Task: estimate the r2SCAN shifted to the HSE06 gap result for PtSiSb in P21/c.
Answer: n_∞ 4.92, ion-clamped dielectric constant 24.2, index of refraction n for 589 nm light 4.77, Δn(λ → ∞) 0.465, birefringence (λ = 589 nm) 0.650 and lowest photon energy with direct absorption coefficient α_dir ≥ 1 μm⁻¹ 0.81 eV

Q: What does r2SCAN+rVV10 shifted to the HSE06 gap give for monoclinic Tl3Sc2PuSe6 in C2/m, No. 12?
A: The n_∞ is 2.87, the ion-clamped dielectric constant is 8.26, the index of refraction n for 589 nm light is 3.28, the Δn(λ → ∞) is 0.056, the birefringence (λ = 589 nm) is 0.085 and the lowest photon energy with direct absorption coefficient α_dir ≥ 1 μm⁻¹ is 1.80 eV.

Task: estimate the r2SCAN shifted to the HSE06 gap result for monoclinic Sr2Cu(PO4)2 in C2/m, No. 12.
Answer: n_∞ 1.63, ion-clamped dielectric constant 2.65, index of refraction n for 589 nm light 1.65, Δn(λ → ∞) 0.073, birefringence (λ = 589 nm) 0.091 and Abbe coefficient 44

Q: What does r2SCAN+U shifted to the HSE06 gap give for triclinic Pb3Fe2F12 in P-1, No. 2?
A: The n_∞ is 1.74, the ion-clamped dielectric constant is 3.04, the index of refraction n for 589 nm light is 1.77, the Δn(λ → ∞) is 0.018, the birefringence (λ = 589 nm) is 0.018 and the Abbe coefficient is 35.

Q: What does r2SCAN+rVV10 shifted to the HSE06 gap give for monoclinic NdYCl3 in C2/m, No. 12?
A: The n_∞ is 2.76, the ion-clamped dielectric constant is 7.64, the index of refraction n for 589 nm light is 2.08, the Δn(λ → ∞) is 0.342, the birefringence (λ = 589 nm) is 1.068 and the lowest photon energy with direct absorption coefficient α_dir ≥ 1 μm⁻¹ is 1.23 eV.

Q: What does r2SCAN+U shifted to the HSE06 gap give for rhombohedral LiAgMn2Cl6 in R3, No. 146?
A: The n_∞ is 1.84, the ion-clamped dielectric constant is 3.37, the index of refraction n for 589 nm light is 1.87, the Δn(λ → ∞) is 0.014, the birefringence (λ = 589 nm) is 0.014 and the Abbe coefficient is 37.

Q: What does r2SCAN+rVV10 shifted to the HSE06 gap give for monoclinic Cs2La2HfS6 in C2/m, No. 12?
A: The n_∞ is 2.17, the ion-clamped dielectric constant is 4.73, the index of refraction n for 589 nm light is 2.29, the Δn(λ → ∞) is 0.130, the birefringence (λ = 589 nm) is 0.170 and the Abbe coefficient is 13.

Task: estimate the r2SCAN+rVV10 shifted to the HSE06 gap result for monoclinic C14H15NO4 in C2/c, No. 15.
Answer: n_∞ 1.76, ion-clamped dielectric constant 3.09, index of refraction n for 589 nm light 1.80, Δn(λ → ∞) 0.345, birefringence (λ = 589 nm) 0.388 and Abbe coefficient 23

Q: What does r2SCAN shifted to the HSE06 gap give for SrAgF4 in I41/a?
A: The n_∞ is 1.63, the ion-clamped dielectric constant is 2.65, the index of refraction n for 589 nm light is 1.66, the Δn(λ → ∞) is 0.158, the birefringence (λ = 589 nm) is 0.190 and the Abbe coefficient is 19.

Q: What does r2SCAN+U+rVV10 shifted to the HSE06 gap give for Mg3CoBr8 in R-3m?
A: The n_∞ is 1.86, the ion-clamped dielectric constant is 3.47, the index of refraction n for 589 nm light is 1.90, the Δn(λ → ∞) is 0.033, the birefringence (λ = 589 nm) is 0.036 and the Abbe coefficient is 34.

Task: estimate the r2SCAN+rVV10 shifted to the HSE06 gap result for triclinic LiAu2Br5 in P1, No. 1.
Answer: n_∞ 2.80, ion-clamped dielectric constant 7.83, Δn(λ → ∞) 1.660, birefringence (λ = 589 nm) 1.537 and lowest photon energy with direct absorption coefficient α_dir ≥ 1 μm⁻¹ 1.23 eV

Q: What does r2SCAN shifted to the HSE06 gap give for BaAg2Nb2O7 in Imm2?
A: The n_∞ is 2.23, the ion-clamped dielectric constant is 4.96, the index of refraction n for 589 nm light is 2.32, the Δn(λ → ∞) is 0.122, the birefringence (λ = 589 nm) is 0.163 and the Abbe coefficient is 17.

Task: estimate the r2SCAN+U shifted to the HSE06 gap result for monoclinic Na4Co7(PO4)6 in Cm, No. 8.
Answer: n_∞ 1.68, ion-clamped dielectric constant 2.83, index of refraction n for 589 nm light 1.70, Δn(λ → ∞) 0.031, birefringence (λ = 589 nm) 0.032 and Abbe coefficient 53

Q: What does r2SCAN+rVV10 shifted to the HSE06 gap give for rhombohedral NdH2Br in R-3m, No. 166?
A: The n_∞ is 2.25, the ion-clamped dielectric constant is 5.05, the index of refraction n for 589 nm light is 2.41, the Δn(λ → ∞) is 0.162, the birefringence (λ = 589 nm) is 0.267 and the lowest photon energy with direct absorption coefficient α_dir ≥ 1 μm⁻¹ is 2.71 eV.

Q: What does r2SCAN+rVV10 shifted to the HSE06 gap give for tetragonal LiTlCl4 in P-42c, No. 112?
A: The n_∞ is 1.83, the ion-clamped dielectric constant is 3.35, the index of refraction n for 589 nm light is 1.89, the Δn(λ → ∞) is 0.006, the birefringence (λ = 589 nm) is 0.005 and the Abbe coefficient is 17.

Q: What does r2SCAN+rVV10 shifted to the HSE06 gap give for hexagonal Mo2SeS3 in P-6m2, No. 187?
A: The n_∞ is 3.53, the ion-clamped dielectric constant is 12.5, the index of refraction n for 589 nm light is 4.45, the Δn(λ → ∞) is 0.799, the birefringence (λ = 589 nm) is 1.665 and the lowest photon energy with direct absorption coefficient α_dir ≥ 1 μm⁻¹ is 1.92 eV.

Experimentally, Ga2O3 (C2/m) has a refractive index of 1.93. Experimentally, Ga2O3 (β, C2/m) has an electronic permittivity of 3.6.
Q: What does r2SCAN shifted to the HSE06 gap give for Rh2O3(II)-type gallia?
A: The n_∞ is 1.96, the ion-clamped dielectric constant is 3.85, the index of refraction n for 589 nm light is 1.99, the Δn(λ → ∞) is 0.011, the birefringence (λ = 589 nm) is 0.011 and the Abbe coefficient is 44.

Q: What does r2SCAN+rVV10 shifted to the HSE06 gap give for rhombohedral BiPuCl6 in R-3, No. 148?
A: The n_∞ is 1.88, the ion-clamped dielectric constant is 3.53, the index of refraction n for 589 nm light is 1.92, the Δn(λ → ∞) is 0.013, the birefringence (λ = 589 nm) is 0.016 and the Abbe coefficient is 33.

Q: What does r2SCAN+rVV10 shifted to the HSE06 gap give for ZnHPO4·H2O in P-1?
A: The n_∞ is 1.60, the ion-clamped dielectric constant is 2.55, the index of refraction n for 589 nm light is 1.61, the Δn(λ → ∞) is 0.012, the birefringence (λ = 589 nm) is 0.012 and the Abbe coefficient is 81.

Q: What does r2SCAN+rVV10 shifted to the HSE06 gap give for NpHCl5 in C2/c?
A: The n_∞ is 1.82, the ion-clamped dielectric constant is 3.31, the index of refraction n for 589 nm light is 1.86, the Δn(λ → ∞) is 0.177, the birefringence (λ = 589 nm) is 0.192 and the Abbe coefficient is 26.

Task: estimate the r2SCAN shifted to the HSE06 gap result for monoclinic CsCrO3(OH) in P2_1/c, No. 14.
Answer: n_∞ 1.81, ion-clamped dielectric constant 3.28, index of refraction n for 589 nm light 1.86, Δn(λ → ∞) 0.102, birefringence (λ = 589 nm) 0.115 and Abbe coefficient 22

Q: What does r2SCAN+rVV10 shifted to the HSE06 gap give for Na2InSbCl6 in R3?
A: The n_∞ is 1.98, the ion-clamped dielectric constant is 3.90, the index of refraction n for 589 nm light is 2.08, the Δn(λ → ∞) is 0.004, the birefringence (λ = 589 nm) is 0.004 and the Abbe coefficient is 12.

Experiment gives NdBO3 (Pnma) a refractive index of 1.903 (at 589 nm, greatest principal value).
Task: estimate the r2SCAN shifted to the HSE06 gap result for NdBO3 in Pnma.
Answer: n_∞ 1.84, ion-clamped dielectric constant 3.39, index of refraction n for 589 nm light 1.86, Δn(λ → ∞) 0.070, birefringence (λ = 589 nm) 0.073 and Abbe coefficient 57

Q: What does r2SCAN+rVV10 shifted to the HSE06 gap give for monoclinic BaAgBiS3 in P2_1/m, No. 11?
A: The n_∞ is 2.75, the ion-clamped dielectric constant is 7.54, the index of refraction n for 589 nm light is 3.02, the Δn(λ → ∞) is 0.116, the birefringence (λ = 589 nm) is 0.156 and the lowest photon energy with direct absorption coefficient α_dir ≥ 1 μm⁻¹ is 2.58 eV.